Computed values

- As3Ca2GeRh4 (space group P-4m2): r2SCAN meta-GGA spectral extent of optical hyperbolicity 0.00 eV, mean imaginary part of the interband dielectric function from 800 to 2500 nm 40